Calculated properties

When ZnIn6Al2GeN10 (space group P1) is calculated with r2SCAN, the total magnetic moment is 0.00 μB/formula unit.